Formula & Symmetry & Case & Functional & Remark & Result \\
\hline
Cs2Na2OAt2 & I4/mmm & - & PBEsol & doubtful & direction-averaged optical dielectric constant 3.782; polarization-averaged long-wavelength refractive index 1.945 \\
ordered Ba$_{0.8}$Ca$_{0.2}$ZrO$_{3}$ & P4/mmm & - & r²SCAN & - & shear modulus 92.0 GPa; Young's modulus E 232 GPa; negative ratio of transverse to axial strain 0.26; density 5.82 g/cm3; incompressibility K 164 GPa; universal anisotropy index A^U 0.25 \\
Pt-Ga-Al compound PtGaAl & F$\bar{4}$3m & - & r²SCAN & - & formation energy per atom -0.8 eV atom⁻¹ \\
SrPd4O8 & R-3m & - & r²SCAN & - & formation energy per atom -0.9 eV atom⁻¹ \\
GaB$_{4}$As$_{3}$PSb & P1 & - & PBEsol & doubtful & electron effective mass 0.30 m0 \\
V2PdAuS4 & P312 & - & r²SCAN & - & density of states N(E) averaged over approximately E$_{F}$ ± 0.4 eV 0.459 states/eV per atom \\
iron nickel silicide FeNiSi & Pnma & - & r²SCAN & - & formation energy per atom -0.4 eV atom⁻¹ \\
copper zinc fluoride Cu$_{2}$ZnF$_{6}$ & Pnnm & - & HSE06 & - & maximum absolute site-projected moment within Cu spheres 0.83 μ_B \\
gold zinc antimonide Au$_{3}$ZnSb$_{2}$ & I4/mmm & - & r²SCAN & - & ε$_{2}$ at 0.5 eV excluding the intraband (Drude) term 95; ε$_{2}$ at 0.75 eV excluding the intraband (Drude) term 48; ε$_{2}$ at 1 eV excluding the intraband (Drude) term 34; ε$_{2}$ at 1.25 eV excluding the intraband (Drude) term 31; ε$_{2}$ at 1.5 eV excluding the intraband (Drude) term 31; ε$_{2}$ at 2 eV excluding the intraband (Drude) term 16 \\
nickel cobalt selenide Ni$_{2}$CoSe$_{4}$ & C2/m & - & r2SCAN + spin-orbit coupling & - & MAE per unit volume 0.46 MJ/m³; magnetic anisotropy energy (MAE) 0.11 meV per magnetic atom \\
GeBi$_{2}$S$_{4}$ & R$\bar{3}$m & two-dimensional crystal, layer number N = 1 & r2SCAN+rVV10 & - & reciprocal of the direction-averaged inverse hole effective mass 0.989 m0 \\
tetragonal STO & - & O self-interstitial, under the most favorable growth conditions for the defect & r2SCAN with HSE06 band edges & further charges may be stable; By its imaginary polar vibration the perfect crystal would distort at 0 K, and these numbers are for the undistorted form & ΔE$_{f}$(q = 0) with the Fermi energy at the VBM 2.81 eV; ΔE$_{f}$(q = -1) with the Fermi energy at the VBM 5.31 eV; ΔE$_{f}$(q = -2) with the Fermi energy at the VBM 7.09 eV \\